We ran r²SCAN on ordered Zr0.25Ti0.75Pd3 (P4/mmm) and found that its main component Vzz of the EFG tensor at Zr is 0.12 ×10²¹ V/m², its asymmetry parameter η of the Zr EFG tensor is 0.00, its modulus of the zirconium nuclear quadrupole coupling e²Qq/h is 0.496 MHz and its highest NQR transition frequency for Zr is 0.149 MHz.
When YbTi(PO4)2 (C2/m) is calculated with r²SCAN+U, the average volume per atom is 12.1 A^3/atom.
When PbCdS2 (Pmn2_1) (P = 1 GPa) is calculated with r²SCAN (remark: without LO-TO splitting), the ω_max(Γ) is 271 cm⁻¹.
We ran r²SCAN with HSE06 band edges on interstitial Si in K2NiF4-type Ca2SiO4 (I4/mmm) (in the growth that favours it most) and found that its defect formation energy E^f for a mid-gap Fermi level is 6.34 eV.
When Mg2SnF6 (P-31m) is calculated with r²SCAN, the shortest Mg–F distance is 1.99 angstrom and the shortest Sn–F distance is 2.43 angstrom.
When ordered In0.5Ga1.5O3 (P-1) (evaluated at temperature T = 600 K) is calculated with r²SCAN, the a-axis phonon thermal conductivity κph is 7.2 W/mK, the lattice thermal conductivity κl in the b direction is 4.6 W/mK and the κL,c is 5.7 W/mK.
We ran r²SCAN on NbPd2 (Immm) and found that its average volume per atom is 15.6 A^3/atom.
We ran r²SCAN+rVV10 on GaGe3Cl7 (C2/m) and found that its density-of-states mass of conduction electrons is 1.8 m_0, its effective density of states in the conduction band at 300 K is 6.2e+19 cm⁻³, its spacing of the two lowest CBs is 0.42 eV, its hole effective mass mp* is 1.1 m_0, its density of states effective mass of holes is 2.1 m_0 and its effective valence band density of states (300 K) is 7.6e+19 cm⁻³.
We ran r²SCAN on Rb3EuF7 (Cm) and found that its electron effective mass along a direction 17° from [101] is 38 m_0 and its effective electron mass in the b direction is 48 m_0.
We ran r²SCAN with HSE06 band edges on Mg_Ga in ordered Ga0.5Al0.5N (P3m1) (remark: further charges may be stable) and found that its number of unpaired electrons (q = 0) is 1 and its number of unpaired electrons (q = -1) is 0.00.
When C4H8N10O2 (P-1) is calculated with r²SCAN+rVV10, the average Bader charge of C is 1.47 e, the average Bader charge of H is 0.43 e, the average Bader charge of O is -1.27 e and the average Bader charge of N is -0.67 e.
When CaTi2Ir3 (P4/mmm) is calculated with r²SCAN, the CIE 1976 lightness is 77, the CIE 1976 a* coordinate is 1, the CIE 1976 b* coordinate is 4 and the C* is 4.
When ZrF4 (P2_1/c) is calculated with r²SCAN, the elastic shear modulus is 42.4 GPa, the elastic modulus (E) is 112 GPa, the ν is 0.32, the mass density is 4.62 g cm⁻³, the bulk modulus B is 96.6 GPa and the universal anisotropy is 2.4. Experimentally, ZrF4 (monoclinic, C2/c) has a density of 4.6 g/cm³ (single crystal).
We ran r²SCAN on Ti2Ta2AlC3 (P63/mmc) and found that its total magnetic moment per atom is 0.00 μ_B/atom.
We ran r²SCAN on AuInHfF6 (Cmme) and found that its total magnetic moment per atom is 0.00 μ_B/atom.
When BaV2O6 (P-31m) is calculated with r²SCAN + spin-orbit coupling, the thermoelectric power of the undoped crystal at 900 K is 42 μV/K.
When Nd2PdPb (P42/mnm) is calculated with r²SCAN, the mass density is 8.59 g cm⁻³, the energy above the convex hull of competing phases is 137 meV per atom and the DOS at EF is 0.87 per eV per atom.
We ran r²SCAN+U on Cr2SnTeO8 (Cmmm) (at 600 K) and found that its median MFP of heat-carrying phonons is 40 nm, its median heat-carrier speed is 4.0 km/s and its median τ of heat-carrying phonons is 8.3 ps.
We ran r²SCAN+rVV10 shifted to the HSE06 gap on TlDyP2Se6 (P2_1) (remark: 4f levels left out) and found that its computed offset of the absorption onset above the band gap is 0.36 eV, its direct optical absorption onset E_onset at 10 μm⁻¹ is 2.88 eV, its 589 nm absorption coefficient due to k-conserving transitions is 0.00 per μm and its ideal solar cell efficiency for a 0.5 μm thick absorber with direct absorption only is 11.7 %.
When Sc2FeGe2 (C2/m) is calculated with r²SCAN, the main component Vzz of the EFG tensor at Fe is 3.09 ×10²¹ V/m² and the asymmetry parameter η of the Fe EFG tensor is 0.67.
We ran optB86b-vdW on Mo3In (Cmmm) and found that its average volume per atom is 16.8 A^3/atom.
We ran r²SCAN+rVV10 on the LaPO4(001) (monazite structure)/Au(111) interface (remark: this method failed a lab check: a work of adhesion's change between two substrates) and found that its ideal work of separation (W_sep) is 0.56 J m-2, its work of adhesion (capped at twice the metal surface energy) is 0.56 J m-2 and its contact angle (CA) is 123 deg.
When NaBi7Cu7TcO8Se8 (Pm) is calculated with r²SCAN, the mass density is 8.12 g cm⁻³, the energy above the convex hull of competing phases is 57 meV per atom, the cohesive energy Ec is 3.66 eV atom⁻¹ and the DOS at EF is 0.11 per eV per atom.
We ran r²SCAN on CaHf4(PO4)6 (R-3) (at 300 K) and found that its 100 × F_cubic/F_harmonic at classical thermal displacements is 13.